Task: estimate the r²SCAN+rVV10 result for monoclinic PdTa$_2$Se$_2$S$_4$ in C2/m.
Answer: band centre from the Fermi level (filled shells, S 3p) -3.70 eV

Task: estimate the r²SCAN+rVV10 result for monoclinic VU$_2$Rb$_2$Se$_6$ in C2/m.
Answer: band centre from the Fermi level (filled shells, V 3d) -1.46 eV, electrons per atom (filled shells, Se 4p) 4.6 and band centre from the Fermi level (filled shells, Se 4p) -2.98 eV

Q: What does r²SCAN+U give for monoclinic Pu$_2$NaCs$_3$I$_9$ in C2/m?
A: The band centre from the Fermi level (filled shells, I 5p) is -3.47 eV.

Q: What does r2SCAN give for orthorhombic URhNaSe$_3$ in Cmcm?
A: The band centre from the Fermi level (filled shells, Se 4p) is -3.22 eV.

Task: estimate the r²SCAN+U result for In3Hg2CeCl6 in C2/m.
Answer: band centre from the Fermi level (filled shells, In 5s) -4.08 eV, electrons per atom (filled shells, In 5p) 1.3, electrons per atom (filled shells, Cl 3p) 5.4 and band centre from the Fermi level (filled shells, Cl 3p) -4.02 eV

Task: estimate the r²SCAN+rVV10 result for monoclinic Cd$_2$Tl$_5$Cl$_{12}$ in C2/m.
Answer: band centre from the Fermi level (filled shells, Cl 3p) -2.23 eV

Task: estimate the r²SCAN+rVV10 result for Ag2InSnS4 in Pmn21.
Answer: band centre from the Fermi level (filled shells, Sn 5s) -7.40 eV, electrons per atom (filled shells, Sn 5p) 1.8, electrons per atom (filled shells, S 3p) 4.7 and band centre from the Fermi level (filled shells, S 3p) -3.86 eV

Task: estimate the r²SCAN+rVV10 result for orthorhombic Bi$_2$Mg$_2$La in Cmcm.
Answer: band centre from the Fermi level (filled shells, Bi 6p) -2.72 eV

Q: What does r²SCAN+rVV10 give for La5As4Te in C2/m?
A: The band centre from the Fermi level (filled shells, As 4p) is -2.30 eV, the electrons per atom (filled shells, Te 5s) is 1.6, the band centre from the Fermi level (filled shells, Te 5s) is -11.84 eV, the electrons per atom (filled shells, Te 5p) is 4.4 and the band centre from the Fermi level (filled shells, Te 5p) is -3.57 eV.

Task: estimate the r²SCAN+rVV10 result for tetragonal InAu$_2$GeTe$_4$ in I$\bar{4}$.
Answer: band centre from the Fermi level (filled shells, Ge 4s) -8.55 eV, electrons per atom (filled shells, Ge 4p) 2.2, electrons per atom (filled shells, Te 5s) 1.8, band centre from the Fermi level (filled shells, Te 5s) -12.17 eV, electrons per atom (filled shells, Te 5p) 4.3 and band centre from the Fermi level (filled shells, Te 5p) -3.70 eV

Task: estimate the r²SCAN+rVV10 result for MgIn2Bi2 in Cm.
Answer: band centre from the Fermi level (filled shells, Bi 6p) -2.64 eV

Q: What does r2SCAN give for monoclinic Nb$_2$Hf$_4$C$_3$P$_3$ in C2/c?
A: The band centre from the Fermi level (filled shells, P 3p) is -3.42 eV.